First-principles data

- tantalum niobium phosphide (TaNb₃P₈) (space group P1): WC (remark: doubtful: it includes the strain energy of another functional's geometry) formation energy -0.79 eV per atom
- nickel scandium rhodium oxide (NiScRhO₅) (space group Cc): r²SCAN+U density 5.73 g/cm³, energy above competing phases 110 meV/atom, states at Fermi level 0.25 per eV per atom
- NbTi₁₄AlN₁₆Br₁₅Cl (space group P4mm): r²SCAN+rVV10 density 3.74 g/cm³, cohesive energy 5.28 eV/atom
- Mg₄SiGeO₈ (space group F4̄3m): r2SCAN lowest optical phonon at the zone centre (negative if imaginary) 207.4 cm⁻¹, mean electronic relative permittivity 3.030, long-wavelength refractive index (mean over directions) 1.741, birefringence (extraordinary less ordinary index) 0.000
- magnesium mercury cadmium selenide (MgHg₂Cd₂Se₅) (space group I4̄m2): r²SCAN+rVV10 formation energy -0.67 eV per atom
- copper cadmium fluoride (CuCdF₆) (space group R3̄): r2SCAN mean Bader basin volume (Cu) 6.4 Å³, mean Bader basin volume (Cd) 13.8 Å³, mean Bader basin volume (F) 13.7 Å³
- Y₄SeTe₅ (space group C2/m), (010) biaxial strain, ε∥ = +2.4%, ε⊥ = 0: PBEsol density of states within about 0.2 eV of the Fermi level 0.163 states/eV per atom, energy relative to the unstrained cell 8.442 meV/atom, mean in-plane stress, positive in tension 1.694 GPa
- zinc palladium scandium oxide (ZnPdScO₄) (space group C2/c): r2SCAN highest phonon frequency 636 cm-1, highest longitudinal phonon frequency at gamma 625 cm-1, mean phonon frequency 341 cm-1, Debye temperature of the mean phonon frequency 654 K, widest phonon gap 0 cm-1, zero point energy 63.4 meV/atom
- zirconium molybdenum indium carbide (Zr₄Mo₂In₃C₃) (space group C2/c): r2SCAN electrons per atom (filled shells, Zr 4d) 3.0, band centre from the Fermi level (filled shells, Zr 4d) -2.92 eV, electrons per atom (filled shells, Mo 4d) 5.1, band centre from the Fermi level (filled shells, Mo 4d) -2.98 eV, electrons per atom (filled shells, In 5s) 1.1, band centre from the Fermi level (filled shells, In 5s) -5.84 eV
- CaLaPdAu (space group Amm2): r2SCAN field gradient Vzz (Pd) 7.74 ×10²¹ V/m², field gradient's asymmetry (Pd) 0.99, quadrupole coupling size (Pd) 123 MHz, highest NQR line (Pd) 32.7 MHz
- zinc-blende indium monoarsenide, B at an interstitial site: r²SCAN+rVV10 with HSE06 band edges (remark: further charges may be stable) unpaired electrons (charge +3) 0.00, unpaired electrons (charge +2) 1, unpaired electrons (charge +1) 0.00
- lanthanum iridium antimonide (LaIrSb) (space group Pnma): r2SCAN interband ε2 (3 eV) 13, interband ε2 (5 eV) 12
- CaCuO2 (space group P4/mmm), at 300 K: r2SCAN lattice thermal conductivity (a) 12 W/(m K), lattice thermal conductivity (b) 12 W/(m K), lattice thermal conductivity (c) 7.8 W/(m K)
- RhCo₂NiAl₄ intermetallic (space group R3̄m): r2SCAN density of states within about 0.2 eV of the Fermi level 0.251 states/eV per atom, spin polarisation near the Fermi level 30.11 %, largest spin moment on one atom 0.905 μB
- Ru₅Ir₃ intermetallic (space group Cmmm): r2SCAN plasma frequency 9.19 eV, rms Fermi velocity 7.07 ×10⁵ m/s, resistivity times mean free path 4.44 ×10⁻¹⁶ Ω m², lowest plasma frequency 9.04 eV, highest plasma frequency 9.27 eV, resistivity times mean free path along best axis 4.38 ×10⁻¹⁶ Ω m²
- potassium iron neptunium nitride (KFeNpN₃) (space group P1̄): r²SCAN shifted to the HSE06 gap refractive index at long wavelengths 2.92, electronic permittivity 8.51, refractive index at 589 nm 3.49, birefringence at long wavelengths 1.242, birefringence at 589 nm 2.112, onset of direct absorption at 1 per μm 0.98 eV
- sodium cerium neptunium sulfide (Na₄CeNp₃S₈) (space group R3̄m): r2SCAN energy above hull 0.0 meV/atom, cohesive energy 4.79 eV/atom, density 5.13 g/cm³, formation energy with spin-orbit coupling -1.920 eV/atom
- TiNbGa₂ intermetallic (space group Amm2): r2SCAN unscreened plasma energy of free electrons 3.86 eV, least unscreened plasma energy over polarisations 3.66 eV, lowest plasmon 17.35 eV, sunlight absorbed by an opaque piece 47 %, daylight through a 10 nm film 26 %, width of hyperbolic range 0.00 eV
- aluminum chromium oxide (AlCrO₃) (space group R3̄): r2SCAN mean spins with what they induce (Cr) 2.9 μB
- La3CuSiS7 (space group P63): r2SCAN energy above hull 0.0 meV/atom, cohesive energy 5.32 eV/atom, density 4.48 g/cm³
- TiIr₂Pt intermetallic (space group P4/mmm): r2SCAN resistivity times mean free path along worst axis 14.4 ×10⁻¹⁶ Ω m²
- Sr₂PdCuIn₄ intermetallic (space group Amm2): r2SCAN wavelength (dip in reflectance) 630 nm, reflectance (dip in reflectance) 52 %
- Hg₂AgBS₄ (space group Pmn2₁): r2SCAN (remark: signs depend on the cell's orientation) ions' part of the Pockels coefficient (r23) -8.57 pm/V, ions' part of the Pockels coefficient (r51) -8.57 pm/V, ions' part of the Pockels coefficient (r33) 3.75 pm/V, ions' part of the Pockels coefficient (r42) -1.59 pm/V, ions' part of the Pockels coefficient (r13) -0.06 pm/V
- TiPd₇ intermetallic (space group Fm3̄m), (001) plane strained biaxially by -1.5%: PBEsol volume 14.4 Å³ per atom